DFT results

We ran r2SCAN on RbSeF6 [R-3m] and found that its cell volume V (hexagonal axes, Z = 3) is 385.9 Å³ and its volume per atom is 16.08 Å³. When Pt₃Ni [Pmmn] is calculated with r2SCAN, the volume of the conventional unit cell is 115.3 Å³ and the number of atoms in the cell is 8. When ordered GaP₀.₇₅As₀.₂₅ [R3m] is calculated with PBEsol, the cell volume (hexagonal axes) is 497.2 Å³ and the number of atoms in the cell is 24. We ran MS-B86bl on P₄Te₃ [R3̄m] and found that its volume of the conventional unit cell (hexagonal axes, Z = 3) is 464.5 Å³. When Ni₃LiO₄ [Immm] is calculated with r2SCAN+U, the unit cell volume is 282.2 Å³, the number of atoms in the cell is 32 and the volume per atom is 8.820 Å³. When GaTeCl [Pnnm] is calculated with r2SCAN+D4, the cell volume (12 atoms) is 348.5 Å³ and the volume per atom is 29.04 Å³. We ran r2SCAN on Nb₃C₃Sb [I4/mmm] and found that its unit cell volume (84 atoms) is 1185 Å³. We ran PBE on Co₂Ta₉S₆ [P6̄2m] and found that its volume of the unit cell is 306.1 Å³, its number of atoms in the cell is 17 and its volume per atom is 18.01 Å³. We ran r2SCAN+rVV10 on MnNiCuSe₃ [P2₁/m] and found that its volume of the conventional unit cell (12 atoms) is 229.8 Å³ and its volume per atom is 19.15 Å³. When YSr₃O [Pm3̄m] is calculated with LDA, the unit cell volume (5 atoms) is 143.2 Å³. We ran PBEsol on Ni₆IrFe [P4/mmm] and found that its cell volume V is 88.48 Å³, its number of formula units Z is 1 and its volume per atom is 11.06 Å³. We ran r2SCAN on TiHfSrBaO₆ [Pmmm] and found that its unit cell volume is 132.9 Å³ and its number of atoms in the cell is 10. We ran PBE on Al₂Sc₃BN₆ [P3m1] and found that its cell volume is 143.2 Å³, its number of atoms in the cell is 12 and its volume per atom is 11.94 Å³. When alpha-PbO2-type tin dioxide [Pbcn] is calculated with PBEsol, the unit cell volume is 142.4 Å³ and the number of formula units Z is 4. When CuAu-ordered Ga₂AsP is calculated with LDA, the conventional cell volume is 84.74 Å³ and the number of formula units Z is 1. When AlHg₂ [P2₁/m] is calculated with PBEsol, the volume of the unit cell (6 atoms) is 127.0 Å³.